CsSi₃As₃ in Pbam
functional: r²SCAN+rVV10
first-neighbor distance r(Si–As): 2.33 Å
nearest-neighbour Si–Si distance: 2.33 Å
first-neighbor distance r(Cs–As): 3.66 Å

LaMgMnSnO₆ in Pc
functional: r²SCAN+U
first-neighbor distance r(Mn–O): 1.88 Å
first-neighbor distance r(Sn–O): 2.03 Å
first-neighbor distance r(Mg–O): 2.08 Å
first-neighbor distance r(La–O): 2.31 Å

NaLi₅F₆ in C2/m
functional: r2SCAN
first-neighbor distance r(Li–F): 1.93 Å
first-neighbor distance r(Na–F): 2.16 Å

Ca₂Ir₃Al in P6₃/mmc
functional: r2SCAN
first-neighbor distance r(Ir–Al): 2.61 Å
nearest-neighbour Ca–Ca distance: 2.91 Å